First-principles data

1. scandium monoxide (Pmmn, #59): r2SCAN meta-GGA E_form -3.14 eV atom⁻¹
2. C17H6F4I2N2O (P-1, #2): r2SCAN+rVV10 E_form -0.19 eV atom⁻¹
3. EuUO3 (Pnma): r2SCAN+U E_form -3.43 eV atom⁻¹
4. RhRuTe4 (P21/c): r2SCAN meta-GGA E_form -0.40 eV atom⁻¹
5. Y4Sc3 (I4/mmm): DFT (PBEsol) E_form 0.06 eV atom⁻¹
6. SnCuLu3Se7 (P6_3, #173): DFT (PBEsol) E_form -1.19 eV atom⁻¹
7. GaV2 (I4/mmm, #139): HSE06 hybrid DFT E_form -0.29 eV atom⁻¹
8. MnCuO2 (C2/m, #12): PBE0 E_form -1.43 eV atom⁻¹
9. V2TiZrS8 (C2/m, #12): DFT-LDA (remark: doubtful: it includes the strain energy of another functional's geometry) E_form -1.22 eV atom⁻¹
10. SnLiAs (R-3m, #166): TM (remark: doubtful: it includes the strain energy of another functional's geometry) E_form -0.40 eV atom⁻¹
11. InCuAu2 (I4/mmm, #139): r2SCAN+rVV10 E_form -0.11 eV atom⁻¹
12. RhLi2 (I4/mcm, #140): r2SCAN meta-GGA E_form -0.06 eV atom⁻¹
13. TiAg4Te4 (I-42m, #121): DFT (PBEsol) E_form -0.23 eV atom⁻¹
14. P3O7 (Pnma, #62): r2SCAN+rVV10 E_form -2.09 eV atom⁻¹
15. Zn3La2Ge6 (Cmcm, #63): r2SCAN meta-GGA E_form -0.48 eV atom⁻¹
16. PuY2LaO8 (Cmmm, #65): r2SCAN meta-GGA E_form -3.26 eV atom⁻¹